DFT results

With r2SCAN with HSE06 band edges, we obtain for a missing tin atom in chalcopyrite MgSnP2 (remark: further charges may be stable) a free-to-bound emission linewidth at 300 K (electron capture in charge state +1) of 0.41 eV.

Calculations on ZrTi3Cu2 (space group P4mm) with DFT-r2SCAN yield an average QTAIM atomic volume of Zr of 19.2 Å³ and an average QTAIM atomic volume of Cu of 18.6 Å³.

Calculations on Al4CO4 (110) (space group Cmc21, No. 36) (terminated by Al over Al and CO2, from the bulk band edges) with DFT-r2SCAN yield a surface ionization potential (IP) of 5.63 eV.

Calculations on Cu8Al (space group I4/mmm, No. 139) with DFT-r2SCAN yield a cell volume per atom of 11.7 Å³ per atom.